Computed values

L10 AuCu [P4/mmm], -1% uniaxial strain along [110] by rVV10+SOC (remark: without LO-TO splitting) → highest-frequency Γ mode without LO–TO splitting 186 1/cm
trigonal Zn6PdIr2 [P-31m, no. 162], 193Ir Mössbauer spectrum by DFT (r2SCAN) → δ(Ir) relative to metallic Ir -0.87 mm/s
LaMgInSn [Pmmm] by DFT (r2SCAN) → ε2^inter(3 eV) 8.5, ε2^inter(5 eV) 7.9
orthorhombic HfCs2S3 [Cmcm, no. 63] by DFT (r2SCAN) → formation energy per atom -1.8 eV per atom
monoclinic W2AlCuO8 [C2/c, no. 15] by DFT (PBEsol) (remark: doubtful) → static dielectric constant ε0 20
orthorhombic PaSrS3 [Pnma, no. 62] by hybrid DFT (HSE06) → calculated Eg (direct) 1.75 eV
rhombohedral Zn4CdSe4Te [R3m, no. 160] by GAM → average volume per atom 27 Å³/atom
Sr3Ga2N4 [Pnna], electrons by HSE06 + spin-orbit coupling → largest ratio of power factor to scattering time at 300 K 2.1 ×10¹⁰ W/(m K² s), largest ratio of power factor to scattering time at 600 K 5.9 ×10¹⁰ W/(m K² s), largest ratio of power factor to scattering time at 900 K 10 ×10¹⁰ W/(m K² s)
Cu2CdSiSe2Te2 [Fmm2] by PBEsol0 → average volume per atom 24 Å³/atom
LiTl2MnCl6 [P-3m1] by r²SCAN+U+rVV10 → Mn-site μ_spin magnitude (incl. SOC) 3.93 Bohr magnetons, net spin magnetisation including spin-orbit coupling 4.00 μB per formula unit
perovskite-type Rh3YB (110) surface [Pm-3m, no. 221], terminated by half a plane of Rh over YRhB by DFT (r2SCAN) → surface relaxation Δz of the outer Rh atoms (relative to the slab center, outward positive) -0.20 Å
orthorhombic Ti2PtBa4O10 (001) surface [Cmce, no. 64], terminated by half a plane of O over TiO2 by DFT (r2SCAN) → surface relaxation Δz of the outer O atoms (relative to the slab center, outward positive) -0.36 Å
monoclinic BeZnSe2 [Cm, no. 8], electrons by r²SCAN + spin-orbit coupling → maximum power factor per unit relaxation time (PF/τ) for Seebeck magnitudes ≥ 100 μV/K at 300 K 10 ×10¹⁰ W/(m K² s)
monoclinic V2PtSe6 [C2/m, no. 12], sheet, number of layers: 1 by HSE06+D3(BJ) (remark: doubtful: it includes the strain energy of another functional's geometry) → formation energy per atom -0.5 eV per atom
orthorhombic GaCoSe3 [Pnma, no. 62] by DFT (r2SCAN) → average volume per atom 22 Å³/atom
Ba2Sr5Sb3O2 [I4/mmm] by r²SCAN+rVV10 → formation energy per atom -1.9 eV per atom
CaU2O6 [Immm] by r²SCAN+U → m*_DOS (electrons) 2.1 m_e, effective conduction band density of states (300 K) 7.7e+19 cm⁻³, spacing of the two lowest conduction bands in the spin channel of the CBM 0.22 eV, effective mass of holes 9.0 m_e, m*_DOS,h 15 m_e, NV (300 K) 1.5e+21 cm⁻³
monoclinic Tl2Ge3Br8 [C2/m, no. 12] by r²SCAN+rVV10 → calculated minimum vertical band gap in the presence of SOC 2.48 eV
trigonal YbCdO2H2Br2 [P3m1, no. 156] by r²SCAN+rVV10 → magnetization M 0.0 μ_B/atom
orthorhombic Pt2YLa [Amm2, no. 38] by DFT (r2SCAN) → ε1 at 633 nm 7.6, imaginary part of the relative permittivity at 633 nm 10
Ca3NiP2 [Pnma] by DFT (r2SCAN) → Fermi-level density of states 0.12 per eV per atom
La2Y2O4I3Br [I4mm] by G0W0+BSE (remark: doubtful) → binding energy of the first direct exciton 0.664 eV, lowest bright exciton energy 5.010 eV, n at 589 nm including e–h interaction 2.041
tetragonal CuNb5 [P4/mmm, no. 123] by DFT (PBEsol) → ρ_calc 8.83 g/cm³, ΔE vs. competing phases 53 meV atom⁻¹, N(EF) 1.00 per eV per atom
rhombohedral Rh10BP4 [R-3m, no. 166] by DFT (r2SCAN) → 4d orbital population per Rh atom (occupied states) 8.2, occupied Rh 4d band center relative to the Fermi level -2.92 eV, 2p orbital population per B atom (occupied states) 2.4, occupied B 2p band center relative to the Fermi level -4.17 eV, 3p orbital population per P atom (occupied states) 3.3, occupied P 3p band center relative to the Fermi level -5.79 eV
orthorhombic Zr3CAs [Cmcm, no. 63] by DFT (r2SCAN) → elastic stiffness C44 81.9 GPa, elastic stiffness C55 118 GPa, elastic stiffness C66 130 GPa
tetragonal Zn2Pt9Ti [P4/mmm, no. 123] by DFT (r2SCAN) → ε1 at 633 nm 3.9, imaginary part of the relative permittivity at 633 nm 47
triclinic IrCaBO5 [P-1, no. 2] by DFT (r2SCAN) → Fermi-level density of states 0.19 per eV per atom
tetragonal Pb2Rh2TiHfLi2 [P-4m2, no. 115] by MACE-MPA-0+D3(BJ) (machine-learned potential) → mixing energy relative to LiHfRhPb and LiTiRhPb in the F-43m structure 3.092 meV atom⁻¹
monoclinic SnZnAsP [Cc, no. 9] by DFT (r2SCAN) → band-gap shift per unit pressure 75.0 meV/GPa, calculated derivative of the band gap with respect to ln V -5.08 eV, calculated hydrostatic deformation potential of the lowest direct gap (dE/d ln V) -5.08 eV, bulk modulus of elasticity 67.8 GPa
GdHBrCl [P-6m2] by r²SCAN+rVV10 shifted to the HSE06 gap → threshold energy for direct absorption of 1 per micrometer 5.15 eV, calculated absorption onset relative to the band gap 0.26 eV, threshold energy for direct absorption of 10 per micrometer 5.54 eV, α_direct at λ = 589 nm 0.00 per μm, ideal solar cell efficiency for a 0.5 μm thick absorber with direct absorption only 0.0 %
La3Y2Ag3 [Immm] by DFT (r2SCAN) → average volume per atom 29 Å³/atom
orthorhombic VMnO4 (001) surface [Imma, no. 74], terminated by 2 O over V by r²SCAN+U → mean tensile surface stress (τ11 + τ22)/2 0.4 N/m